DFT results

Al2CO (I-42d) / SevenNet-0 (machine-learned potential) / unit cell volume (Z = 4) 183.4 Å³
YSc2N3 (P2/m) / DFT (PBE) / cell volume V (12 atoms) 151.8 Å³
RbYZnS₃ (#63) / r²SCAN+rVV10 / unit cell volume (24 atoms) 605.0 Å³ / volume per atom 25.21 Å³
chalcopyrite LiGaTe₂ / DFT (LDA) / cell volume 450.2 Å³ / number of atoms in the cell 16 / volume per atom 28.14 Å³